Calculated properties

[revTPSS] monoclinic Br4 K1 Rb2 Tl1 (space group P2/m, No. 10) (remark: doubtful: it includes the strain energy of another functional's geometry): ΔEf = -1.6 eV/atom
[r²SCAN] K3NiH5 (space group P4/mbm): ΔEf = -0.3 eV/atom
[r²SCAN] tetragonal Nb4 Rh1 Ta5 (space group P4/mmm, No. 123): ΔEf = -0.1 eV/atom
[r2SCAN+rVV10] monoclinic C8H16N2O6 (space group P21/c, No. 14): ΔEf = -0.5 eV/atom